{"compound": "SrCu2GeS4", "space_group": "C2", "method": "r²SCAN shifted to the HSE06 gap", "refractive index at 589 nm (at 53° from c)": 2.41, "refractive index at 589 nm (at 11° from a)": 2.68, "refractive index at 589 nm (along b)": 2.78}
{"compound": "BaAg2RuCl8", "space_group": "P-1", "method": "r²SCAN+rVV10 shifted to the HSE06 gap", "refractive index at 589 nm (at 14° from a)": 1.81, "refractive index at 589 nm (at 13° from c)": 1.89, "refractive index at 589 nm (nearly perpendicular to the ac plane)": 1.92}
{"compound": "C4H7N3O4S", "space_group": "P21/c", "method": "r²SCAN+rVV10 shifted to the HSE06 gap", "refractive index at 589 nm (at 24° from a)": 1.67, "refractive index at 589 nm (along b)": 1.74, "refractive index at 589 nm (at 47° from c)": 1.83}
{"compound": "Ba2SiP2", "space_group": "P21/c", "method": "r²SCAN+rVV10 shifted to the HSE06 gap", "refractive index at 589 nm (nearly perpendicular to the bc plane)": 2.38, "refractive index at 589 nm (along b)": 3.47, "refractive index at 589 nm (at 4° from c)": 3.87}
{"compound": "Cd3SiO5", "space_group": "P4/nmm", "method": "r²SCAN shifted to the HSE06 gap", "refractive index at 589 nm (across c)": 1.99, "refractive index at 589 nm (along c)": 1.98}
{"compound": "olivine-type Mg2SiS4", "method": "r²SCAN shifted to the HSE06 gap", "refractive index at 589 nm (along a)": 2.22, "refractive index at 589 nm (along b)": 2.22, "refractive index at 589 nm (along c)": 2.29}
{"compound": "Sc(H2PO4)3", "space_group": "R3c", "method": "r²SCAN shifted to the HSE06 gap", "refractive index at 589 nm (across c)": 1.51, "refractive index at 589 nm (along c)": 1.55}
{"compound": "Gd2Mo2O7", "space_group": "I41/a", "method": "r²SCAN+U shifted to the HSE06 gap", "refractive index at 589 nm (across c)": 2.34, "refractive index at 589 nm (along c)": 2.31}